{"compound": "Li16Nb2ON8", "space_group": "R-3", "method": "r2SCAN shifted to the HSE06 gap", "refractive index extrapolated to infinite wavelength": 2.15, "electronic dielectric constant": 4.61, "index of refraction n for 589 nm light": 2.22, "double refraction at long wavelengths": 0.013, "birefringence at 589 nm": 0.017, "constringence": 21}
{"compound": "Cs4CaHg3F12", "space_group": "Im-3m", "method": "r2SCAN shifted to the HSE06 gap", "refractive index extrapolated to infinite wavelength": 1.63, "electronic dielectric constant": 2.65, "index of refraction n for 589 nm light": 1.65, "constringence": 39, "direct absorption onset at α = 1 μm⁻¹ [eV]": 4.84, "calculated absorption onset relative to the band gap [eV]": 1.63}
{"compound": "Cs2U3MoO12", "space_group": "R-3m", "method": "r2SCAN+U shifted to the HSE06 gap", "refractive index extrapolated to infinite wavelength": 2.23, "electronic dielectric constant": 4.96, "index of refraction n for 589 nm light": 2.55, "double refraction at long wavelengths": 0.109, "birefringence at 589 nm": 0.820, "direct absorption onset at α = 1 μm⁻¹ [eV]": 1.67}
{"compound": "C6H15NO8", "space_group": "P21", "method": "r2SCAN+rVV10 shifted to the HSE06 gap", "refractive index extrapolated to infinite wavelength": 1.56, "electronic dielectric constant": 2.42, "index of refraction n for 589 nm light": 1.57, "double refraction at long wavelengths": 0.081, "birefringence at 589 nm": 0.085, "constringence": 70}
{"compound": "MgIBr", "space_group": "P21/m", "method": "r2SCAN+rVV10 shifted to the HSE06 gap", "refractive index extrapolated to infinite wavelength": 1.95, "electronic dielectric constant": 3.80, "index of refraction n for 589 nm light": 2.00, "double refraction at long wavelengths": 0.031, "birefringence at 589 nm": 0.036, "constringence": 28}
{"compound": "Fr2PdI2Cl4", "space_group": "I4/mmm", "method": "r2SCAN+rVV10 shifted to the HSE06 gap", "refractive index extrapolated to infinite wavelength": 2.58, "electronic dielectric constant": 6.67, "double refraction at long wavelengths": 1.342, "birefringence at 589 nm": 1.477, "direct absorption onset at α = 1 μm⁻¹ [eV]": 1.86, "calculated absorption onset relative to the band gap [eV]": 0.26}
{"compound": "Sr3GeO", "space_group": "Pnma", "method": "r2SCAN+rVV10 shifted to the HSE06 gap", "refractive index extrapolated to infinite wavelength": 3.36, "electronic dielectric constant": 11.3, "index of refraction n for 589 nm light": 3.52, "double refraction at long wavelengths": 0.018, "birefringence at 589 nm": 0.068, "direct absorption onset at α = 1 μm⁻¹ [eV]": 0.78}
{"compound": "CsBiCdTe3", "space_group": "Cmcm", "method": "r2SCAN+rVV10 shifted to the HSE06 gap", "refractive index extrapolated to infinite wavelength": 3.22, "electronic dielectric constant": 10.4, "index of refraction n for 589 nm light": 4.16, "double refraction at long wavelengths": 0.602, "birefringence at 589 nm": 1.937, "direct absorption onset at α = 1 μm⁻¹ [eV]": 1.58}